- Pb2SnHfO6 (P4mm): SevenNet-0 (machine-learned potential) conventional cell volume (10 atoms) 143.8 Å³
- Sc4Pd2AgGa (R-3m): r²SCAN conventional cell volume (hexagonal axes) 447.1 Å³, number of formula units Z 3
- iron monophosphide (I4/mmm): r²SCAN conventional cell volume 54.71 Å³, number of atoms in the cell 4
- Ca4Si5Ge3 (R3m): r²SCAN conventional cell volume (hexagonal axes) 826.7 Å³, number of formula units Z 3
- CrNi4 (I4/m): r²SCAN conventional cell volume (10 atoms) 108.1 Å³
- CaZn2CoTe4 (R-3m): r²SCAN conventional cell volume (hexagonal axes, 24 atoms) 646.1 Å³
- RbPdHBr6 (P-1): r²SCAN+rVV10 conventional cell volume (9 atoms) 264.2 Å³
- Gd5NiBi3 (P6_3/mcm): PBE+U conventional cell volume (Z = 2) 502.7 Å³, volume per atom 27.93 Å³
- lithium disilicate (Ccc2): GGA-PBE conventional cell volume 420.4 Å³, number of atoms in the cell 36, volume per atom 11.68 Å³
- La5Pt2Sn (I4/mcm): r²SCAN conventional cell volume 959.0 Å³, number of atoms in the cell 32
- rhodium monoarsenide (Pnma): vdW-DF3-opt2 conventional cell volume (8 atoms) 126.4 Å³
- Zn2GeSiSbAs3 (P1): HSE conventional cell volume 188.9 Å³, number of atoms in the cell 8, volume per atom 23.61 Å³